DFT results

Formula & Symmetry & Theory & Result \\
\hline
In$_{4}$PSb$_{3}$ & #160 & r2SCAN & unit cell volume (hexagonal axes) 786.7 Å³; number of atoms in the cell 24; volume per atom 32.78 Å³ \\
Zr$_{2}$AuAl$_{3}$ & #166 & MS2 & unit cell volume (hexagonal axes) 314.8 Å³; number of atoms in the cell 18 \\
RbSrCl3 & P4/mbm & PET-OMat-S+D3(BJ) (machine-learned potential) & unit cell volume 336.5 Å³; number of atoms in the cell 10 \\
cesium metavanadate & #57 & r2SCAN+rVV10 & unit cell volume 373.0 Å³; number of formula units Z 4; volume per atom 18.65 Å³ \\